Calculated properties

[r2SCAN] EuTa2O6 in P4/mmm: average volume of europium atoms by Bader partitioning = 16.1 Å³, average volume of tantalum atoms by Bader partitioning = 9.2 Å³, average volume of oxygen atoms by Bader partitioning = 14.2 Å³
[r2SCAN+rVV10] C14H15N3OS2 in P-1: average volume of carbon atoms by Bader partitioning = 9.0 Å³, average volume of hydrogen atoms by Bader partitioning = 6.3 Å³, average volume of oxygen atoms by Bader partitioning = 17.7 Å³, average volume of nitrogen atoms by Bader partitioning = 12.6 Å³, average volume of sulfur atoms by Bader partitioning = 28.7 Å³
[r2SCAN] Cd2Cs in Imma: average volume of cesium atoms by Bader partitioning = 39.3 Å³, average volume of cadmium atoms by Bader partitioning = 36.0 Å³
[r2SCAN+rVV10] C18H14OS2 in P-1: average volume of carbon atoms by Bader partitioning = 10.6 Å³, average volume of hydrogen atoms by Bader partitioning = 6.7 Å³, average volume of oxygen atoms by Bader partitioning = 15.0 Å³, average volume of sulfur atoms by Bader partitioning = 24.4 Å³
[r2SCAN+rVV10] KLi2(OH)3 in P21/m: average volume of potassium atoms by Bader partitioning = 18.3 Å³, average volume of lithium atoms by Bader partitioning = 2.9 Å³, average volume of oxygen atoms by Bader partitioning = 17.4 Å³, average volume of hydrogen atoms by Bader partitioning = 2.1 Å³
[r2SCAN] HLiPd in P4/mmm: average volume of lithium atoms by Bader partitioning = 3.4 Å³, average volume of palladium atoms by Bader partitioning = 22.9 Å³, average volume of hydrogen atoms by Bader partitioning = 4.0 Å³
[r2SCAN+rVV10] CsTeSe3 in P21/c: average volume of cesium atoms by Bader partitioning = 38.8 Å³, average volume of tellurium atoms by Bader partitioning = 32.3 Å³, average volume of selenium atoms by Bader partitioning = 32.3 Å³
[r2SCAN+U] CoO6PtSr3 in C2/c: average volume of strontium atoms by Bader partitioning = 15.9 Å³, average volume of cobalt atoms by Bader partitioning = 11.1 Å³, average volume of platinum atoms by Bader partitioning = 11.8 Å³, average volume of oxygen atoms by Bader partitioning = 13.1 Å³
[r2SCAN] AuC4Ti6 in Cmcm: average volume of titanium atoms by Bader partitioning = 9.2 Å³, average volume of gold atoms by Bader partitioning = 25.5 Å³, average volume of carbon atoms by Bader partitioning = 13.4 Å³
[r2SCAN] SrAuTeO6 in C2: average volume of strontium atoms by Bader partitioning = 17.9 Å³, average volume of gold atoms by Bader partitioning = 14.4 Å³, average volume of tellurium atoms by Bader partitioning = 8.7 Å³, average volume of oxygen atoms by Bader partitioning = 15.2 Å³
[r2SCAN] discandium carbide (Sc2C) in P-31m: average volume of scandium atoms by Bader partitioning = 13.9 Å³, average volume of carbon atoms by Bader partitioning = 20.5 Å³
[r2SCAN] RaB2C2 in I4/mcm: average volume of radium atoms by Bader partitioning = 27.8 Å³, average volume of boron atoms by Bader partitioning = 3.7 Å³, average volume of carbon atoms by Bader partitioning = 17.4 Å³
[r2SCAN] InNi6Y12 in Im-3: average volume of yttrium atoms by Bader partitioning = 20.2 Å³, average volume of nickel atoms by Bader partitioning = 26.1 Å³, average volume of indium atoms by Bader partitioning = 47.6 Å³
[r2SCAN] AuMgZn in I4mm: average volume of magnesium atoms by Bader partitioning = 5.7 Å³, average volume of gold atoms by Bader partitioning = 26.9 Å³, average volume of zinc atoms by Bader partitioning = 17.0 Å³
[r2SCAN+U] Ba3NpO9Ti2 in P-3m1: average volume of barium atoms by Bader partitioning = 21.9 Å³, average volume of neptunium atoms by Bader partitioning = 15.4 Å³, average volume of titanium atoms by Bader partitioning = 6.9 Å³, average volume of oxygen atoms by Bader partitioning = 13.1 Å³
[r2SCAN] beta-NaFeO2-type magnesium silicon nitride: average volume of magnesium atoms by Bader partitioning = 5.2 Å³, average volume of silicon atoms by Bader partitioning = 3.2 Å³, average volume of nitrogen atoms by Bader partitioning = 17.0 Å³
[r2SCAN] InPt12Sn3 in P4/mmm: average volume of platinum atoms by Bader partitioning = 17.2 Å³, average volume of indium atoms by Bader partitioning = 12.9 Å³, average volume of tin atoms by Bader partitioning = 13.5 Å³
[r2SCAN] NbPS in Immm: average volume of niobium atoms by Bader partitioning = 12.2 Å³, average volume of phosphorus atoms by Bader partitioning = 17.5 Å³, average volume of sulfur atoms by Bader partitioning = 19.3 Å³
[r2SCAN] titanium(IV) pyrophosphate (TiP2O7) in C2/c: average volume of titanium atoms by Bader partitioning = 6.8 Å³, average volume of phosphorus atoms by Bader partitioning = 2.7 Å³, average volume of oxygen atoms by Bader partitioning = 14.4 Å³
[r2SCAN+U] B2O10V5 in P21212: average volume of vanadium atoms by Bader partitioning = 8.4 Å³, average volume of boron atoms by Bader partitioning = 1.5 Å³, average volume of oxygen atoms by Bader partitioning = 12.8 Å³
[r2SCAN+rVV10] PoRa3Se2 in P-3m1: average volume of radium atoms by Bader partitioning = 34.2 Å³, average volume of polonium atoms by Bader partitioning = 59.4 Å³, average volume of selenium atoms by Bader partitioning = 46.6 Å³
[r2SCAN+U] NiO9P3 in Pccn: average volume of nickel atoms by Bader partitioning = 7.4 Å³, average volume of phosphorus atoms by Bader partitioning = 2.8 Å³, average volume of oxygen atoms by Bader partitioning = 15.3 Å³
[r2SCAN+rVV10] La3Sc3Se8Y in R-3m: average volume of lanthanum atoms by Bader partitioning = 22.9 Å³, average volume of yttrium atoms by Bader partitioning = 15.4 Å³, average volume of scandium atoms by Bader partitioning = 11.5 Å³, average volume of selenium atoms by Bader partitioning = 32.4 Å³
[r2SCAN] AgF6InSr in P42nm: average volume of silver atoms by Bader partitioning = 21.2 Å³, average volume of strontium atoms by Bader partitioning = 17.7 Å³, average volume of indium atoms by Bader partitioning = 11.3 Å³, average volume of fluorine atoms by Bader partitioning = 17.0 Å³
[r2SCAN] Pb8Te in I4/mmm: average volume of lead atoms by Bader partitioning = 30.6 Å³, average volume of tellurium atoms by Bader partitioning = 36.0 Å³
[r2SCAN] YRuPtSi2 in I-4m2: average volume of yttrium atoms by Bader partitioning = 14.6 Å³, average volume of ruthenium atoms by Bader partitioning = 18.7 Å³, average volume of platinum atoms by Bader partitioning = 22.1 Å³, average volume of silicon atoms by Bader partitioning = 13.6 Å³
[r2SCAN+rVV10] K2CrS4 in Pnma: average volume of potassium atoms by Bader partitioning = 20.4 Å³, average volume of chromium atoms by Bader partitioning = 9.7 Å³, average volume of sulfur atoms by Bader partitioning = 31.6 Å³
[r2SCAN] B2 neptunium arsenide: average volume of neptunium atoms by Bader partitioning = 21.6 Å³, average volume of arsenic atoms by Bader partitioning = 24.4 Å³
[r2SCAN] NiC2N4H2 in Pnnm: average volume of nickel atoms by Bader partitioning = 9.1 Å³, average volume of carbon atoms by Bader partitioning = 6.9 Å³, average volume of nitrogen atoms by Bader partitioning = 15.2 Å³, average volume of hydrogen atoms by Bader partitioning = 3.4 Å³
[r2SCAN] TiPd4In3 in P4/mmm: average volume of titanium atoms by Bader partitioning = 10.3 Å³, average volume of palladium atoms by Bader partitioning = 19.0 Å³, average volume of indium atoms by Bader partitioning = 16.5 Å³
[r2SCAN] Al2CaCu4Zr in P-6m2: average volume of calcium atoms by Bader partitioning = 13.8 Å³, average volume of zirconium atoms by Bader partitioning = 14.2 Å³, average volume of copper atoms by Bader partitioning = 20.2 Å³, average volume of aluminum atoms by Bader partitioning = 12.1 Å³
[r2SCAN+rVV10] Mg3Se4Sn in I-42m: average volume of magnesium atoms by Bader partitioning = 6.9 Å³, average volume of tin atoms by Bader partitioning = 30.1 Å³, average volume of selenium atoms by Bader partitioning = 44.5 Å³